Calculated properties

r2SCAN predicts that AgCu$_2$AsS$_4$ in I$\bar{4}$, no. 82 has a volume of 20 Å³/atom. r2SCAN+rVV10 with HSE06 band edges predicts that V$_{\mathrm{Ca}}$ in olivine-type Ca$_2$SiSe$_4$ (site 4c at 0.23 0.25 0.48) has a unpaired electrons (charge +2) of 0.00, a unpaired electrons (charge -1) of 1 and a unpaired electrons (charge -2) of 0.00. r2SCAN predicts that cubic zirconium oxide sulfide has a shear modulus of 58 GPa and a Young's modulus of 154 GPa. r2SCAN+rVV10 predicts that Ba$_2$InAlTe$_5$ in Cmc2$_1$, no. 36 (at 300 K) has a frequency below which heat is carried (50%) of 31 cm-1 and a frequency below which heat is carried (90%) of 99 cm-1. r2SCAN predicts that Sr$_2$PtPd in Fm$\bar{3}$m, no. 225 has a volume of 25 Å³/atom. r2SCAN gives Sr$_4$Cu(PO$_4$)$_3$ in I$\bar{4}$2d, no. 122 a volume of 14 Å³/atom. HSE06 gives NaSbP$_2$S$_6$ in P2$_1$/c, no. 14 a computed least direct gap of 2.91 eV, a computed band gap with spin-orbit coupling of 2.74 eV and a computed least direct gap with spin-orbit coupling of 2.85 eV. r2SCAN+rVV10 predicts that Na$_5$InCl$_8$ in Cmmm, no. 65 has an energy of formation of -2.0 eV/atom. r2SCAN predicts that β-iron disilicide has a Frohlich binding (hole) of 10 meV and a Frohlich binding (electron) of 47 meV. r2SCAN gives the 99Ru Mössbauer spectrum of ZrRuAu$_2$ in P4/mmm, no. 123 an isomer shift against Ru metal (Ru) of -0.50 mm/s, a quadrupole coupling (Ru) of -0.49 mm/s, a field gradient Vzz (Ru) of -6.32 ×10²¹ V/m² and a field gradient's asymmetry (Ru) of 0.00. r2SCAN+rVV10 gives Ti$_2$O$_3$(01$\bar{1}$2) deposited on Ru(0001), lattice match 4 a work of separation of 2.74 J/m², a shortest distance across of 2.19 Å and a contact potential of -2.15 eV. HSE06+SOC predicts that the junction between Si$_{0.59375}$Ge$_{0.375}$Sn$_{0.03125}$ and Ge, pseudomorphic on Ge(001) has an electron barrier from the first layer into the second of 0.390 eV, a hole barrier from the first layer into the second of -0.326 eV, a computed first layer's gap of 0.652 eV and a computed second layer's gap of 0.716 eV. r2SCAN+rVV10 predicts that UIBrF in R3m has an energy above hull of 0.0 meV/atom, a cohesive energy of 4.82 eV/atom, a density of 6.78 g/cm³ and a formation energy with spin-orbit coupling of -2.307 eV/atom. HSE06+SOC gives conduction electrons in WSiO$_5$ in C2/c, no. 15 a Seebeck coefficient at 300 K (doping 1e+18 per cm³) of -633 μV/K, a Seebeck coefficient at 300 K (doping 1e+19 per cm³) of -435 μV/K, a Seebeck coefficient at 300 K (doping 1e+20 per cm³) of -243 μV/K and a Seebeck coefficient at 300 K (doping 1e+21 per cm³) of -82 μV/K. r2SCAN gives LiRhS$_2$ in P$\bar{3}$m1, no. 164 a highest phonon frequency of 404 cm-1, a highest longitudinal phonon frequency at gamma of 397 cm-1, a mean phonon frequency of 247 cm-1, a Debye temperature of the mean phonon frequency of 475 K, a widest phonon gap of 0 cm-1 and a zero point energy of 46.0 meV/atom. r2SCAN gives aluminium antimonate in I4$_1$md, no. 109 a mean on site force constant (Al) of 286 N/m, a mean on site force constant (Sb) of 629 N/m and a mean on site force constant (O) of 283 N/m. r2SCAN predicts that Ti$_2$Ru in I4/mmm, no. 139 has a mean interband ε2 from 800 to 2500 nm of 25. PBEsol gives LiCuH in P4/mmm (on the lattice of LiPdH) a density of states within about 0.2 eV of the Fermi level of 0.239 states/eV per atom, a mean Fermi velocity of 8.451 10⁵ m/s, a Drude plasma energy (mean over directions) of 6.910 eV, a Drude plasma energy (in the basal plane) of 7.304 eV, a Drude plasma energy (along c) of 6.045 eV and a resistivity times mean free path, ρλ (mean over directions) of 9.193 10⁻¹⁶ Ω m². r2SCAN+rVV10 gives K$_2$CeScSe$_4$ in P2/m, no. 10 an energy above hull of 30 meV/atom, a cohesive energy of 4.58 eV/atom and a density of 4.22 g/cm³. r2SCAN+U gives Ca$_2$CrTiO$_6$ in P2$_1$/c, no. 14 a field gradient Vzz (Ca) of -1.89 ×10²¹ V/m², a field gradient's asymmetry (Ca) of 0.84, a quadrupole coupling size (Ca) of 1.86 MHz, a highest NQR line (Ca) of 0.369 MHz, a field gradient Vzz (Cr) of -7.84 ×10²¹ V/m² and a field gradient's asymmetry (Cr) of 0.08. r2SCAN gives NiAs-type iron mononitride a resistivity times mean free path along worst axis of 25.0 ×10⁻¹⁶ Ω m². r2SCAN gives Sr$_2$PbSnO$_6$ in P2$_1$/c, no. 14 an energy above hull of 8 meV/atom, a cohesive energy of 4.87 eV/atom, a density of 7.08 g/cm³ and a formation energy with spin-orbit coupling of -2.172 eV/atom. r2SCAN predicts that LaNiHf$_2$N$_4$ in Cmcm, no. 63 has an energy of formation of -1.5 eV/atom. r2SCAN gives VRu in Pmma, no. 51 a largest spin moment within a sphere of 0.63 μB and a best other order less best altermagnet of -14 meV per magnetic atom. r2SCAN+U+rVV10 predicts that Co$_2$Sb$_2$O$_5$ in Pbam, no. 55 has a density of 5.78 g/cm³ and an energy above competing phases of 76 meV/atom. r2SCAN gives a random alloy of MnIr0.25Ga0.75 in P4/mmm a mean sizes of spin moments in atomic spheres (Mn) of 3.64 μB. r2SCAN gives Cr2AlB2 in P4/mbm a nearest neighbours (B–B) of 1.78 Å, a nearest neighbours (Cr–B) of 2.18 Å and a nearest neighbours (Al–B) of 2.24 Å. LAK gives Ba$_3$ZrTi$_2$O$_9$ in Amm2, no. 38 (-1% biaxial strain in the (001) plane) (remark: doubtful) a hole mass (harmonic mean over directions) of 1.378 m_e. r2SCAN predicts that Li$_6$NBr$_3$ in P2$_1$/c, no. 14 has a net moment of 0.0 μB/atom. r2SCAN+rVV10 predicts that C$_{13}$H$_{15}$Cl$_2$NO$_2$ in P$\bar{1}$, no. 2 has a mean electron mass of 3.90 m_e. PET-OMAD-S (machine-learned potential) predicts that Hg$_3$STe$_2$ in Imm2, no. 44 has a shear modulus (Hill average) of 12.87 GPa, a Young's modulus (Hill average) of 35.24 GPa, a Poisson's ratio (Hill average) of 0.368, a longitudinal speed of sound in a polycrystal of 2.803 km/s, a transverse speed of sound in a polycrystal of 1.279 km/s and an elastic Debye temperature of 136.2 K. r2SCAN+U+rVV10 gives Cu2PdBr8 in C2/m an energy above hull of 97 meV/atom and a density of 4.59 g/cm³.